## TbCuBe [Imma]
r2SCAN results
density: 8.04 g/cm³
energy above competing phases: 179 meV/atom
states at Fermi level: 0.61 per eV per atom

## ZrIrSi3 [I4mm]
PBEsol results
density: 7.702 g/cm³
mean distance to the nearest neighbour: 2.431 Å
lattice constant a: 4.060 Å
lattice constant c: 9.619 Å
mean distance from the Zr site to its 17 nearest neighbours: 3.139 Å